Computed values

Electron transport in rhombohedral Mo<sub>2</sub>O<sub>11</sub>V<sub>2</sub> in R-3m was studied in HSE06 + SOC, where its Seebeck coefficient at 900 K (doping 1e+18 per cm³) equals -742 μV/K, its Seebeck coefficient at 900 K (doping 1e+19 per cm³) equals -544 μV/K, its Seebeck coefficient at 900 K (doping 1e+20 per cm³) equals -350 μV/K and its Seebeck coefficient at 900 K (doping 1e+21 per cm³) equals -181 μV/K.

orthorhombic Cd<sub>2</sub>Pb<sub>3</sub>S<sub>8</sub>Sn<sub>3</sub> in Pmm2 (uniaxially strained by +0.5% along [100]) was studied in SOGGA, where its energy relative to the unstrained cell equals 0.100 meV/atom and its uniaxial stress, positive in tension equals 0.313 GPa.

Within r²SCAN+U+rVV10, triclinic I<sub>6</sub>In<sub>2</sub>RbTi in P1 is found to have an electron density of states mass of 5.0 m_e, an effective density of conduction states at 300 K of 2.8e+20 per cm³, a distance to the next conduction band of its spin of 0.04 eV, a distance to the conduction bottom of the other spin of 0.76 eV, a hole mass of 1.3 m_e and a hole density of states mass of 2.1 m_e.

orthorhombic CrN<sub>3</sub>Th<sub>2</sub> in Immm was studied in r²SCAN + SOC, where its magnetic anisotropy constant equals 1.31 MJ/m³ and its magnetic anisotropy energy equals 0.72 meV per magnetic atom.

Within r2SCAN, Sr6RhAu2N in P21/c is found to have a resistivity times mean free path along worst axis of 54.9 ×10⁻¹⁶ Ω m².

monoclinic HfKO<sub>3</sub> in C2/c was studied in HSE12s, where its computed smallest direct gap equals 5.826 eV.

Within r²SCAN+U, tetragonal CoMg<sub>6</sub>NiO<sub>8</sub> in P4/mmm is found to have an energy above hull of 5 meV/atom and a density of 4.36 g/cm³.

monoclinic S<sub>5</sub>SbY<sub>5</sub> in C2/m was studied in r²SCAN+rVV10, where its nearest neighbours (Y–S) equals 2.72 Å and its nearest neighbours (Y–Sb) equals 2.83 Å.

Within r2SCAN, the (13-41) surface of rhombohedral Nb<sub>6</sub>Zr in R-3 is found to have a surface energy of 2.22 J/m².

Within r2SCAN, Y2CrN4 in P21/m (remark: elastically unstable) is found to have an elastic constant (C46) of -26.8 GPa.

triclinic LaN<sub>2</sub>OV in P1 was studied in r²SCAN + SOC, where its r2SCAN gap with the coupling equals 1.12 eV.

Within r²SCAN+rVV10 and r²SCAN, SrLaAgTe2Se in Cmcm is found to have a mean longitudinal polar phonon of 20 meV.

Within r2SCAN, a random alloy of NbCrAlC in P63/mmc is found to have a volume of 13.2 Å³ per atom.

Within r²SCAN+rVV10, monoclinic GeTe<sub>6</sub>Ti in C2/m is found to have a formation energy of -0.34 eV per atom.

Electron transport in rhombohedral I<sub>3</sub>Sc in R-3 was studied in r²SCAN + SOC, where its Seebeck coefficient at 900 K (doping 1e+18 per cm³) equals -816 μV/K, its Seebeck coefficient at 900 K (doping 1e+19 per cm³) equals -618 μV/K, its Seebeck coefficient at 900 K (doping 1e+20 per cm³) equals -419 μV/K and its Seebeck coefficient at 900 K (doping 1e+21 per cm³) equals -219 μV/K.

monoclinic Al<sub>3</sub>AsIn<sub>4</sub>P<sub>6</sub> in Cm (in the unit cell of In<sub>4</sub>Al<sub>3</sub>P<sub>6</sub>Sb) was studied in PBEsol (remark: doubtful), where its static dielectric constant equals 13.1.

Within r²SCAN+rVV10, rhombohedral Te<sub>8</sub>TiV<sub>3</sub> in R-3m is found to have a states at Fermi level with spin-orbit coupling of 0.33 per eV per atom.

Within rev-vdW-DF2, a sheet of SrGe2As2 in R-3m (2 layers) is found to have a cleavage energy of 0.76 J/m².

Within HSE06+D3(BJ), orthorhombic C<sub>4</sub>H<sub>10</sub>N<sub>2</sub>O<sub>4</sub> in Pccn (remark: doubtful) is found to have a hole mass (harmonic mean over directions) of 3.143 m_e.

trigonal Br<sub>6</sub>CeMgNa in P-31c was studied in r²SCAN+U, where its formation energy equals -1.94 eV per atom.

hexagonal AgCN in P6mm was studied in optB88-vdW (remark: doubtful: it relaxed to a cell whose proportions differ from the given one's by over 8%), where its lowest optical phonon at the zone centre (negative if imaginary) equals 140.0 cm⁻¹.

Within HSE06 + SOC, holes in luzonite-type As<sub>4</sub>GaIn<sub>3</sub> in P-43m is found to have a Seebeck coefficient at 900 K (doping 1e+18 per cm³) of 22 μV/K, a Seebeck coefficient at 900 K (doping 1e+19 per cm³) of 408 μV/K, a Seebeck coefficient at 900 K (doping 1e+20 per cm³) of 243 μV/K and a Seebeck coefficient at 900 K (doping 1e+21 per cm³) of 107 μV/K.

Within r2SCAN, monoclinic CeNbO<sub>5</sub>Rb in C2/c is found to have an energy above hull of 91 meV/atom, a cohesive energy of 6.18 eV/atom and a density of 4.49 g/cm³.

Within r2SCAN, monoclinic Pd<sub>2</sub>PtSr<sub>8</sub> in C2/m is found to have an elastic constant (C46) of 3.7 GPa.